With optB88-vdW, we obtain for Mn2CrSn [F-43m] (remark: doubtful) a cell volume V (Z = 4) of 229.4 Å³.
Calculations on W4V4Ti3ScB8C4 [Amm2, No. 38] with GGA-PBEsol yield a cell volume V of 480.0 Å³, a number of formula units Z of 2 and a volume per atom of 10.00 Å³.
With r²SCAN, we obtain for Sr2BaIn [P4mm] a cell volume V of 189.5 Å³, a number of formula units Z of 1 and a volume per atom of 47.37 Å³.
Calculations on MgPbSrO2ICl [Cm, No. 8] with r²SCAN yield a cell volume V of 328.8 Å³ and a number of atoms in the cell of 14.